Simulation summary

## Ga$_{3}$AlLa$_{4}$O$_{12}$ (space group #2)
PBEsol results
volume: 11 Å³ per atom

## SrLa7Ni4Se8S8 (space group Cm)
r2SCAN results
volume: 23 Å³ per atom